Computed values

1. heazlewoodite (nickel subsulphide): r2SCAN0 magnetic moment 0.8 μB/atom